Simulation summary

Task: estimate the DFT-r2SCAN result for Ba3Ru2TaO9 in P63/mmc (remark: has imaginary modes; without LO-TO splitting).
Answer: highest Γ-point phonon frequency 799 1/cm

Task: estimate the DFT-r2SCAN result for LiZrIrNi in F-43m (remark: without LO-TO splitting).
Answer: highest Γ-point phonon frequency 409 1/cm

Q: What does r²SCAN+U give for Sr3CaCoO6 in R-3c (remark: without LO-TO splitting)?
A: The highest Γ-point phonon frequency is 551 1/cm.

Q: What does r²SCAN+U give for CrF2 in P21/c (remark: without LO-TO splitting)?
A: The highest Γ-point phonon frequency is 519 1/cm.

Q: What does DFT-HSE06 give for NiAl3 in C2/m (+2% uniaxial strain along [100]) (remark: doubtful: it relaxed to a cell whose proportions differ from the given one's by over 8%; without LO-TO splitting)?
A: The highest Γ-point phonon frequency is 397 1/cm.

Task: estimate the DFT-r2SCAN result for IrPt3Rh4 in R-3m (at 4.5 GPa) (remark: without LO-TO splitting).
Answer: highest Γ-point phonon frequency 239 1/cm

Task: estimate the DFT (LDA) result for Tl2SiCl6 in Fm-3m (remark: without LO-TO splitting).
Answer: highest Γ-point phonon frequency 421 1/cm

Q: What does DFT-PBEsol give for LaRuNiAs2 in P4/nmm (remark: without LO-TO splitting)?
A: The highest Γ-point phonon frequency is 257 1/cm.

Task: estimate the rVV10 result for Ta2W2S7Se in P3m1 (remark: without LO-TO splitting).
Answer: highest Γ-point phonon frequency 398 1/cm

Q: What does DFT-r2SCAN give for LaNi2Al5 in Immm (remark: without LO-TO splitting)?
A: The highest Γ-point phonon frequency is 443 1/cm.

Q: What does PET-OMAD-S (machine-learned potential) give for In4NPAs2 in P3m1 (remark: without LO-TO splitting)?
A: The highest Γ-point phonon frequency is 496 1/cm.

Q: What does MACE-MPA-0 (machine-learned potential) give for Co2NiSi3P6 in C2 (remark: without LO-TO splitting)?
A: The highest Γ-point phonon frequency is 363 1/cm.

Task: estimate the PET-OMat-S (machine-learned potential) result for TiNbMn2 in P4/mmm (remark: without LO-TO splitting).
Answer: highest Γ-point phonon frequency 318 1/cm

Q: What does DFT-r2SCAN give for CuIn2S4 in I-4 (remark: without LO-TO splitting)?
A: The highest Γ-point phonon frequency is 315 1/cm.

Task: estimate the MACE-MPA-0 (machine-learned potential) result for Ni4Rh5Zn in P4/mmm (remark: without LO-TO splitting).
Answer: highest Γ-point phonon frequency 206 1/cm

Q: What does DFT-PBEsol give for MgInZr8Cu2 in I4/mmm (remark: without LO-TO splitting)?
A: The highest Γ-point phonon frequency is 253 1/cm.

Task: estimate the DFT-r2SCAN result for SrCaMnS3 in Cmcm (remark: without LO-TO splitting).
Answer: highest Γ-point phonon frequency 330 1/cm

Q: What does PET-OMAD-S (machine-learned potential) give for MgAuZn2Se4 in I-42m (+2.4% biaxial strain in the (001) plane) (remark: without LO-TO splitting)?
A: The highest Γ-point phonon frequency is 288 1/cm.

Task: estimate the PET-OMat-S (machine-learned potential) result for Zr6GaAl in P-6m2 (remark: without LO-TO splitting).
Answer: highest Γ-point phonon frequency 258 1/cm

Q: What does DFT-PBEsol give for Rb2CaCd2Te4 in C2/m (remark: without LO-TO splitting)?
A: The highest Γ-point phonon frequency is 193 1/cm.

Q: What does DFT-r2SCAN give for CuCrS2 in R3m (remark: without LO-TO splitting)?
A: The highest Γ-point phonon frequency is 409 1/cm.

Q: What does DFT-r2SCAN give for Be5Pt in F-43m (+2.25% shear strain between [001] and [110]) (remark: without LO-TO splitting)?
A: The highest Γ-point phonon frequency is 896 1/cm.

Task: estimate the DFT-r2SCAN result for RbGeSbBr6 in P312 (-1% uniaxial strain along [0001]) (remark: without LO-TO splitting).
Answer: highest Γ-point phonon frequency 186 1/cm

Task: estimate the DFT-r2SCAN result for SrCaTiO4 in I4mm (remark: without LO-TO splitting).
Answer: highest Γ-point phonon frequency 619 1/cm